We ran r2SCAN on Al₅Ge in Cmmm and found that its TCR at room temperature is 0.37 % per K, its electrical resistivity at 77 K is 0.93 μΩ·cm, its electrical resistivity ρ at room temperature of a 8 nm wire oriented along the most favourable of the three axes is 14 μΩ·cm, its 300 K current-weighted mean free path of conduction electrons is 11 nm, its Drude scattering time τ at room temperature is 7.0 fs and its Wiedemann–Franz electronic thermal conductivity at room temperature is 120 W/mK.
We ran r2SCAN on CaCu5 in P6/mmm and found that its TCR at room temperature is 0.36 % per K, its electrical resistivity at 77 K is 0.98 μΩ·cm, its electrical resistivity ρ at room temperature of a 8 nm wire oriented along the most favourable of the three axes is 10 μΩ·cm, its 300 K current-weighted mean free path of conduction electrons is 17 nm, its Drude scattering time τ at room temperature is 19 fs and its Wiedemann–Franz electronic thermal conductivity at room temperature is 120 W/mK.
When HoZn3 in Pnma is calculated with r2SCAN, the TCR at room temperature is 0.35 % per K, the electrical resistivity at 77 K is 6.9 μΩ·cm, the electrical resistivity ρ at room temperature of a 8 nm wire oriented along the most favourable of the three axes is 42 μΩ·cm, the 300 K current-weighted mean free path of conduction electrons is 5.3 nm, the Drude scattering time τ at room temperature is 9.5 fs and the Wiedemann–Franz electronic thermal conductivity at room temperature is 21 W/mK.
We ran r2SCAN on Zr6C5O in C2/m and found that its TCR at room temperature is 0.49 % per K, its electrical resistivity at 77 K is 0.99 μΩ·cm, its electrical resistivity ρ at room temperature of a 8 nm wire oriented along the most favourable of the three axes is 37 μΩ·cm, its 300 K current-weighted mean free path of conduction electrons is 10 nm, its Drude scattering time τ at room temperature is 13 fs and its Wiedemann–Franz electronic thermal conductivity at room temperature is 45 W/mK.
We ran r2SCAN on Mg₄RuIrGe₂ in P6̄m2 and found that its TCR at room temperature is 0.35 % per K, its electrical resistivity at 77 K is 5.5 μΩ·cm, its electrical resistivity ρ at room temperature of a 8 nm wire oriented along the most favourable of the three axes is 31 μΩ·cm, its 300 K current-weighted mean free path of conduction electrons is 5.1 nm, its Drude scattering time τ at room temperature is 6.4 fs and its Wiedemann–Franz electronic thermal conductivity at room temperature is 25 W/mK.
When BaNb₄O₆ in P4/mmm is calculated with r2SCAN, the TCR at room temperature is 0.43 % per K, the electrical resistivity at 77 K is 2.1 μΩ·cm, the electrical resistivity ρ at room temperature of a 8 nm wire oriented along the most favourable of the three axes is 47 μΩ·cm, the 300 K current-weighted mean free path of conduction electrons is 10 nm, the Drude scattering time τ at room temperature is 18 fs and the Wiedemann–Franz electronic thermal conductivity at room temperature is 29 W/mK.
We ran r2SCAN on YNiAl in P6̄2m and found that its TCR at room temperature is 0.36 % per K, its electrical resistivity at 77 K is 6.4 μΩ·cm, its electrical resistivity ρ at room temperature of a 8 nm wire oriented along the most favourable of the three axes is 28 μΩ·cm, its 300 K current-weighted mean free path of conduction electrons is 3.5 nm, its Drude scattering time τ at room temperature is 7.5 fs and its Wiedemann–Franz electronic thermal conductivity at room temperature is 19 W/mK.
When TiNbP in Pnma is calculated with r2SCAN, the TCR at room temperature is 0.40 % per K, the electrical resistivity at 77 K is 3.5 μΩ·cm, the electrical resistivity ρ at room temperature of a 8 nm wire oriented along the most favourable of the three axes is 57 μΩ·cm, the 300 K current-weighted mean free path of conduction electrons is 7.8 nm, the Drude scattering time τ at room temperature is 18 fs and the Wiedemann–Franz electronic thermal conductivity at room temperature is 21 W/mK.
When Hf4AlC2S in P-6m2 is calculated with r2SCAN, the TCR at room temperature is 0.39 % per K, the electrical resistivity at 77 K is 2.6 μΩ·cm, the electrical resistivity ρ at room temperature of a 8 nm wire oriented along the most favourable of the three axes is 32 μΩ·cm, the 300 K current-weighted mean free path of conduction electrons is 16 nm, the Drude scattering time τ at room temperature is 25 fs and the Wiedemann–Franz electronic thermal conductivity at room temperature is 37 W/mK.
When NaAg2 in Fd-3m is calculated with r2SCAN, the TCR at room temperature is 0.34 % per K, the electrical resistivity at 77 K is 1.3 μΩ·cm, the electrical resistivity ρ at room temperature of a 8 nm wire oriented along the most favourable of the three axes is 26 μΩ·cm, the 300 K current-weighted mean free path of conduction electrons is 24 nm, the Drude scattering time τ at room temperature is 22 fs and the Wiedemann–Franz electronic thermal conductivity at room temperature is 120 W/mK.
We ran r2SCAN on Y₃GaN in Pm3̄m and found that its TCR at room temperature is 0.38 % per K, its electrical resistivity at 77 K is 3.9 μΩ·cm, its electrical resistivity ρ at room temperature of a 8 nm wire oriented along the most favourable of the three axes is 55 μΩ·cm, its 300 K current-weighted mean free path of conduction electrons is 8.6 nm, its Drude scattering time τ at room temperature is 17 fs and its Wiedemann–Franz electronic thermal conductivity at room temperature is 27 W/mK.
When monoclinic PdBi₂ is calculated with r2SCAN, the TCR at room temperature is 0.34 % per K, the electrical resistivity at 77 K is 6.7 μΩ·cm, the electrical resistivity ρ at room temperature of a 8 nm wire oriented along the most favourable of the three axes is 41 μΩ·cm, the 300 K current-weighted mean free path of conduction electrons is 6.3 nm, the Drude scattering time τ at room temperature is 7.2 fs and the Wiedemann–Franz electronic thermal conductivity at room temperature is 25 W/mK.
When SrPtIn₂ in Cmcm is calculated with r2SCAN, the TCR at room temperature is 0.34 % per K, the electrical resistivity at 77 K is 4.5 μΩ·cm, the electrical resistivity ρ at room temperature of a 8 nm wire oriented along the most favourable of the three axes is 31 μΩ·cm, the 300 K current-weighted mean free path of conduction electrons is 9.5 nm, the Drude scattering time τ at room temperature is 12 fs and the Wiedemann–Franz electronic thermal conductivity at room temperature is 34 W/mK.
When YNiSi in Pnma is calculated with r2SCAN, the TCR at room temperature is 0.37 % per K, the electrical resistivity at 77 K is 6.5 μΩ·cm, the electrical resistivity ρ at room temperature of a 8 nm wire oriented along the most favourable of the three axes is 38 μΩ·cm, the 300 K current-weighted mean free path of conduction electrons is 4.3 nm, the Drude scattering time τ at room temperature is 9.1 fs and the Wiedemann–Franz electronic thermal conductivity at room temperature is 17 W/mK.
We ran r2SCAN on Hf₂N in P3̄m1 and found that its TCR at room temperature is 0.39 % per K, its electrical resistivity at 77 K is 5.9 μΩ·cm, its electrical resistivity ρ at room temperature of a 8 nm wire oriented along the most favourable of the three axes is 48 μΩ·cm, its 300 K current-weighted mean free path of conduction electrons is 3.3 nm, its Drude scattering time τ at room temperature is 6.8 fs and its Wiedemann–Franz electronic thermal conductivity at room temperature is 18 W/mK.
We ran r2SCAN on LaOs₂Si₂ in I4/mmm and found that its TCR at room temperature is 0.37 % per K, its electrical resistivity at 77 K is 3.0 μΩ·cm, its electrical resistivity ρ at room temperature of a 8 nm wire oriented along the most favourable of the three axes is 22 μΩ·cm, its 300 K current-weighted mean free path of conduction electrons is 9.0 nm, its Drude scattering time τ at room temperature is 15 fs and its Wiedemann–Franz electronic thermal conductivity at room temperature is 39 W/mK.
We ran r2SCAN on Pt₅InSi in P4/mmm and found that its TCR at room temperature is 0.35 % per K, its electrical resistivity at 77 K is 3.1 μΩ·cm, its electrical resistivity ρ at room temperature of a 8 nm wire oriented along the most favourable of the three axes is 30 μΩ·cm, its 300 K current-weighted mean free path of conduction electrons is 11 nm, its Drude scattering time τ at room temperature is 15 fs and its Wiedemann–Franz electronic thermal conductivity at room temperature is 47 W/mK.
We ran r2SCAN on Mg2ZrN2 in P-3m1 and found that its TCR at room temperature is 0.47 % per K, its electrical resistivity at 77 K is 1.0 μΩ·cm, its electrical resistivity ρ at room temperature of a 8 nm wire oriented along the most favourable of the three axes is 25 μΩ·cm, its 300 K current-weighted mean free path of conduction electrons is 15 nm, its Drude scattering time τ at room temperature is 18 fs and its Wiedemann–Franz electronic thermal conductivity at room temperature is 44 W/mK.
When SrAg₂ in Imma is calculated with r2SCAN, the TCR at room temperature is 0.34 % per K, the electrical resistivity at 77 K is 2.2 μΩ·cm, the electrical resistivity ρ at room temperature of a 8 nm wire oriented along the most favourable of the three axes is 23 μΩ·cm, the 300 K current-weighted mean free path of conduction electrons is 19 nm, the Drude scattering time τ at room temperature is 23 fs and the Wiedemann–Franz electronic thermal conductivity at room temperature is 72 W/mK.
When Sr₂Au₃ZnGe₄ in P4̄m2 is calculated with PBEsol + SOC, the TCR at room temperature is 0.35 % per K, the electrical resistivity at 77 K is 6.6 μΩ·cm, the electrical resistivity ρ at room temperature of a 8 nm wire oriented along the most favourable of the three axes is 42 μΩ·cm, the 300 K current-weighted mean free path of conduction electrons is 6.2 nm, the Drude scattering time τ at room temperature is 7.8 fs and the Wiedemann–Franz electronic thermal conductivity at room temperature is 23 W/mK.
When Zr6ON in R32 is calculated with r2SCAN, the TCR at room temperature is 0.38 % per K, the electrical resistivity at 77 K is 21 μΩ·cm, the electrical resistivity ρ at room temperature of a 8 nm wire oriented along the most favourable of the three axes is 180 μΩ·cm, the 300 K current-weighted mean free path of conduction electrons is 2.1 nm, the Drude scattering time τ at room temperature is 8.3 fs and the Wiedemann–Franz electronic thermal conductivity at room temperature is 4.8 W/mK.